* Cd$_{2}$SiO$_{4}$ (No. 70), temperature: 300, carriers: electrons, doping: 19: r²SCAN AMSET electron mobility along the second-best axis at room temperature 63 cm²/Vs, relative contribution of polar optical phonons to electron scattering in the pure crystal at room temperature 99 %, 1/τ$_{POP}$ (electrons, pure crystal, 300 K) 79.9 per ps, conduction-band deformation potential 5.2 eV, electronic relative permittivity ε$_{el}$ provided to AMSET 3.7, ε$_{s}$ (AMSET input) 10.8
* ordered Mg$_{0.5}$Zn$_{0.5}$Te (No. 122), temperature: 300, carriers: electrons, doping: 19: r²SCAN AMSET electron mobility along the second-best axis at room temperature 320 cm²/Vs, electrical conductivity at an electron concentration of 10¹⁹ cm⁻³ and 300 K (AMSET) 450 S/cm, conduction-band deformation potential 5.5 eV, electronic relative permittivity ε$_{el}$ provided to AMSET 6.2
* tetragonal TlSe, temperature: 300, carriers: electrons, doping: 19: r²SCAN AMSET electron mobility along the second-best axis at room temperature 144 cm²/Vs, electrical conductivity at an electron concentration of 10¹⁹ cm⁻³ and 300 K (AMSET) 434 S/cm, conduction-band deformation potential 0.9 eV